With r²SCAN+SOC, we obtain for holes in NaBa4CuO4(CO3)2 (I-42m) an absolute Seebeck coefficient S(T = 900 K) at doping level N = 1e+18 cm⁻³ of 728 uV/K, an absolute Seebeck coefficient S(T = 900 K) at doping level N = 1e+19 cm⁻³ of 533 uV/K, an absolute Seebeck coefficient S(T = 900 K) at doping level N = 1e+20 cm⁻³ of 335 uV/K and an absolute Seebeck coefficient S(T = 900 K) at doping level N = 1e+21 cm⁻³ of 145 uV/K. With r²SCAN+SOC, we obtain for conduction-band electrons in orthorhombic Ag2PbGeS4 (Ama2) (remark: The undoped crystal's own electrons and holes change the coefficient by 10 μV/K or more up to 10¹⁸ per cm³ at 900 K, and the second set's often at heavier doping and lower temperature too. Those values hang on the gap, and on giving electrons and holes the same relaxation time. r2SCAN usually makes a gap too narrow) an absolute Seebeck coefficient S(T = 900 K) at doping level N = 1e+18 cm⁻³ of -697 uV/K, an absolute Seebeck coefficient S(T = 900 K) at doping level N = 1e+19 cm⁻³ of -509 uV/K, an absolute Seebeck coefficient S(T = 900 K) at doping level N = 1e+20 cm⁻³ of -312 uV/K and an absolute Seebeck coefficient S(T = 900 K) at doping level N = 1e+21 cm⁻³ of -124 uV/K. Calculations on electrons in BaSmCuS3 (Cmcm) with HSE06 hybrid DFT yield an absolute Seebeck coefficient S(T = 900 K) at doping level N = 1e+18 cm⁻³ of -568 uV/K, an absolute Seebeck coefficient S(T = 900 K) at doping level N = 1e+19 cm⁻³ of -370 uV/K and an absolute Seebeck coefficient S(T = 900 K) at doping level N = 1e+20 cm⁻³ of -184 uV/K. With HSE06+SOC, we obtain for hole transport in hexagonal Rb2Si4O9 (P63/m) an absolute Seebeck coefficient S(T = 900 K) at doping level N = 1e+18 cm⁻³ of 802 uV/K, an absolute Seebeck coefficient S(T = 900 K) at doping level N = 1e+19 cm⁻³ of 603 uV/K, an absolute Seebeck coefficient S(T = 900 K) at doping level N = 1e+20 cm⁻³ of 405 uV/K and an absolute Seebeck coefficient S(T = 900 K) at doping level N = 1e+21 cm⁻³ of 207 uV/K. With r²SCAN+SOC, we obtain for hole transport in monoclinic LaAlTe2 (Pm) (remark: The undoped crystal's own electrons and holes change the coefficient by 10 μV/K or more up to 10¹⁸ per cm³ at 600 K and up to 10¹⁹ at 900 K, and the second set's often at heavier doping and lower temperature too. Those values hang on the gap, and on giving electrons and holes the same relaxation time. r2SCAN usually makes a gap too narrow. HSE06 gives these bands a gap of 0.56 eV) an absolute Seebeck coefficient S(T = 900 K) at doping level N = 1e+18 cm⁻³ of 150 uV/K, an absolute Seebeck coefficient S(T = 900 K) at doping level N = 1e+19 cm⁻³ of 301 uV/K, an absolute Seebeck coefficient S(T = 900 K) at doping level N = 1e+20 cm⁻³ of 183 uV/K and an absolute Seebeck coefficient S(T = 900 K) at doping level N = 1e+21 cm⁻³ of 98 uV/K. With HSE06+SOC, we obtain for hole transport in triclinic Mg3[BPO4(OH)3]2·6H2O (P-1) (remark: The holes are so heavy that they may hop rather than move in bands, which the calculation assumes) an absolute Seebeck coefficient S(T = 900 K) at doping level N = 1e+18 cm⁻³ of 834 uV/K, an absolute Seebeck coefficient S(T = 900 K) at doping level N = 1e+19 cm⁻³ of 636 uV/K, an absolute Seebeck coefficient S(T = 900 K) at doping level N = 1e+20 cm⁻³ of 437 uV/K and an absolute Seebeck coefficient S(T = 900 K) at doping level N = 1e+21 cm⁻³ of 239 uV/K. With HSE06+SOC, we obtain for electrons in Cs3BP2 (C2/c) an absolute Seebeck coefficient S(T = 900 K) at doping level N = 1e+18 cm⁻³ of -680 uV/K, an absolute Seebeck coefficient S(T = 900 K) at doping level N = 1e+19 cm⁻³ of -482 uV/K, an absolute Seebeck coefficient S(T = 900 K) at doping level N = 1e+20 cm⁻³ of -286 uV/K and an absolute Seebeck coefficient S(T = 900 K) at doping level N = 1e+21 cm⁻³ of -105 uV/K. Calculations on electrons in BaCu2SiTe4 (I222) with r²SCAN+SOC (remark: The undoped crystal's own electrons and holes change the coefficient by 10 μV/K or more up to 10¹⁸ per cm³ at 300 K, up to 10¹⁹ at 600 K and up to 10¹⁹ at 900 K, and the second set's often at heavier doping and lower temperature too. Those values hang on the gap, and on giving electrons and holes the same relaxation time. r2SCAN usually makes a gap too narrow. HSE06 gives these bands a gap of 0.59 eV) yield an absolute Seebeck coefficient S(T = 900 K) at doping level N = 1e+18 cm⁻³ of -40 uV/K, an absolute Seebeck coefficient S(T = 900 K) at doping level N = 1e+19 cm⁻³ of -80 uV/K and an absolute Seebeck coefficient S(T = 900 K) at doping level N = 1e+20 cm⁻³ of -121 uV/K. With HSE06+SOC, we obtain for hole transport in rhombohedral ordered Sr0.5Ca0.5O (R-3m) an absolute Seebeck coefficient S(T = 900 K) at doping level N = 1e+18 cm⁻³ of 850 uV/K, an absolute Seebeck coefficient S(T = 900 K) at doping level N = 1e+19 cm⁻³ of 652 uV/K, an absolute Seebeck coefficient S(T = 900 K) at doping level N = 1e+20 cm⁻³ of 455 uV/K and an absolute Seebeck coefficient S(T = 900 K) at doping level N = 1e+21 cm⁻³ of 265 uV/K. With r²SCAN+SOC, we obtain for hole transport in trigonal Cs3As5O9 (P31m) an absolute Seebeck coefficient S(T = 900 K) at doping level N = 1e+18 cm⁻³ of 780 uV/K, an absolute Seebeck coefficient S(T = 900 K) at doping level N = 1e+19 cm⁻³ of 582 uV/K, an absolute Seebeck coefficient S(T = 900 K) at doping level N = 1e+20 cm⁻³ of 383 uV/K and an absolute Seebeck coefficient S(T = 900 K) at doping level N = 1e+21 cm⁻³ of 179 uV/K. With r²SCAN+SOC, we obtain for hole transport in trigonal K2Pt(CN)6 (P-31m) (remark: The holes are so heavy that they may hop rather than move in bands, which the calculation assumes) an absolute Seebeck coefficient S(T = 900 K) at doping level N = 1e+18 cm⁻³ of 782 uV/K, an absolute Seebeck coefficient S(T = 900 K) at doping level N = 1e+19 cm⁻³ of 584 uV/K, an absolute Seebeck coefficient S(T = 900 K) at doping level N = 1e+20 cm⁻³ of 385 uV/K and an absolute Seebeck coefficient S(T = 900 K) at doping level N = 1e+21 cm⁻³ of 182 uV/K. Calculations on hole transport in orthorhombic AgAlTeS (I212121) with HSE06+SOC yield an absolute Seebeck coefficient S(T = 900 K) at doping level N = 1e+18 cm⁻³ of 729 uV/K, an absolute Seebeck coefficient S(T = 900 K) at doping level N = 1e+19 cm⁻³ of 532 uV/K, an absolute Seebeck coefficient S(T = 900 K) at doping level N = 1e+20 cm⁻³ of 340 uV/K and an absolute Seebeck coefficient S(T = 900 K) at doping level N = 1e+21 cm⁻³ of 167 uV/K.